* Rb$_{2}$AgAs$_{3}$Se$_{6}$ in P2$_{1}$/c, hydrogen in an interstitial position: r2SCAN+rVV10 with HSE06 band edges (1+/1−) transition level above the valence band 0.99 eV, (1+/1−) transition level below the conduction band 1.15 eV
* RbCrP$_{2}$Se$_{3}$S$_{4}$ in C2: r2SCAN+rVV10 shifted to the HSE06 gap n$_{c}$(589 nm) 2.40, refractive index n$_{b}$ at 589 nm 2.57, refractive index at 589 nm normal to the bc plane 2.72
* Cu3PS4 in Pmn21, Mg on Cu's site, site 2a at 0 0.15 0: r2SCAN with HSE06 band edges zero-phonon line energy E$_{ZPL}$ for capture of a hole by the defect with charge -1 1.77 eV, reorganization energy for hole capture by the q = -1 defect 0.45 eV, mean phonon energy ħω for hole capture at q = -1 31 meV, Huang–Rhys factor (lower bound) for hole capture in the -1 charge state 14.7, luminescence band maximum for radiative capture of a hole by the defect with charge -1 1.32 eV
* Rb$_{3}$PuO$_{4}$(OH)$_{2}$·H$_{2}$O in P2$_{1}$/c: DFT-r2SCAN volume 14.5 Å³/atom
* Hg$_{2}$SnF$_{8}$ in C2/m: DFT-HSE06 calculated lowest direct bandgap 3.79 eV, calculated band gap with SOC 3.26 eV, calculated lowest direct bandgap including spin-orbit interaction 3.63 eV
* BaNiAuP in P4/nmm: DFT-r2SCAN real dielectric function ε$_{1}$(633 nm) -1.5, imaginary permittivity ε″ at 633 nm 8.9
* BaPtRhO$_{6}$ in P312: DFT-r2SCAN E$_{form}$ -1.23 eV atom⁻¹
* CaSi(BO$_{3}$)$_{2}$ in R$\bar{3}$, substitutional beryllium impurity at the boron site: r2SCAN with HSE06 band edges (remark: further charges may be stable) zero-phonon line energy E$_{ZPL}$ for capture of an electron by the defect with charge 0 5.63 eV, reorganization energy for electron capture by the q = 0 defect 1.43 eV, mean phonon energy E$_{ph}$ for capture of an electron by the 0 charge state 90 meV, HR factor S, lower limit (e⁻ capture, charge state 0) 15.9, classical electron capture barrier ΔE$_{b}$ (initial charge 0) 3.09 eV, peak emission energy E$_{em}$ for electron capture at charge 0 (if radiative) 4.20 eV
* NbMoB4 in P6/mmm, 1 + 1 superlattice: DFT-PBEsol E$_{form}$ -0.57 eV atom⁻¹
* β-Ga2Se3 in Cc, Si on Ga's site, site 4a at 0 0.09 0: DFT-HSE06 (1+/1−) transition level above the valence band 1.87 eV, (1+/1−) transition level below the conduction band 0.24 eV
* Hf3GeCN in P-3m1: DFT-r2SCAN E$_{form}$ -1.19 eV atom⁻¹
* FePt4Zn in P4/mmm, (110) surface, 3.9 Å film: DFT-HSE06 density of states N(E) averaged over approximately E$_{F}$ ± 0.2 eV 0.387 states/eV per atom, spin polarization near the Fermi level -5.62 %, maximum spin magnetic moment on a single atom 3.573 Bohr magnetons
* WMoPt$_{2}$ in P4/mmm: DFT-PBEsol density of states N(E) averaged over approximately E$_{F}$ ± 0.2 eV 0.821 states/eV per atom, ⟨v$_{F}$⟩ 3.205 10⁵ m/s, arithmetic mean of the Voigt and Reuss shear moduli 162.9 GPa, Young's modulus (Voigt–Reuss–Hill average) 416.6 GPa, unscreened plasma energy averaged over polarisation directions 5.080 eV, intraband plasma frequency ω$_{p}$ (E ∥ ab) 4.854 eV
* V$_{3}$Pb in Pm$\bar{3}$n, constrained to the V$_{3}$Pt lattice: HISS lowest zone-center optical phonon frequency (negative if imaginary) 91.05 cm⁻¹
* tau-boride Ti$_{3}$Ni$_{20}$B$_{6}$: DFT-r2SCAN relative increase in electrical resistivity with temperature at 300 K 0.41 % per K, 77 K resistivity 4.4 uOhm cm, 300 K resistivity of a 8 nm line along the most conductive of the three axes 64 uOhm cm, current-weighted MFP at 300 K 3.8 nm, τ$_{Drude}$ (300 K) 16 fs, electron thermal conductivity k$_{e}$ at 300 K (WF law) 16 W/mK
* SiC in P3m1: B1WC calculated E$_{g}$ (direct) 3.905 eV, median optical transition energy E$_{med}$ 8.654 eV [measured: SiC (3C, F-43m): smallest direct gap = 6.0 eV (298 K)]
* ZnIn$_{2}$SnO$_{6}$ in R3: AM05 (remark: doubtful: it includes the strain energy of another functional's geometry) E$_{form}$ -1.63 eV atom⁻¹
* GeS$_{2}$ in Fdd2, substitutional iridium impurity at the germanium site (site 1 of 2), 8.33% Ir-doped: DFT-PBEsol net spin magnetisation per cell 1 Bohr magnetons, maximum spin magnetic moment on a single atom 0.351 Bohr magnetons
* BaYCuS$_{3}$ in Cmcm, mobile holes (h⁺): r2SCAN + SOC (PF/τ)_max (300 K, abs(S) ≥ 100 μV/K) 8.2 ×10¹⁰ W/(m K² s)
* CoW/a-Al$_{2}$O$_{3}$ stack: r2SCAN with HSE06 band edges (remark: a learned potential made the glass; doubtful) E$_{F}$ − E$_{v}$ at the interface 4.203 eV
* CaTi(BO$_{3}$)$_{2}$ in R$\bar{3}$, conduction-band electrons: HSE06 + SOC (remark: The electrons are so heavy that they may hop rather than move in bands, which the calculation assumes) maximum PF/τ at 300 K 20 ×10¹⁰ W/(m K² s), maximum PF/τ at 600 K 17 ×10¹⁰ W/(m K² s), maximum PF/τ at 900 K 14 ×10¹⁰ W/(m K² s)
* defect chalcopyrite ZnGa2Te4 in I-4, neutral Te vacancy, Te-rich: r2SCAN+rVV10 energy of formation 2.41 eV
* ZnNi$_{9}$O$_{10}$ in P$\bar{1}$, absolute temperature 600 K: r2SCAN+U median mean free path of heat carriers 36 nm, median velocity of the phonons responsible for heat conduction 3.6 km s⁻¹, median lifetime of heat-carrying phonons 8.5 ps
* ClEuO4Sb2 in P4/mmm: DFT-r2SCAN hole effective mass in the ab plane 0.69 mₑ, effective mass of holes in the c direction 2.9 mₑ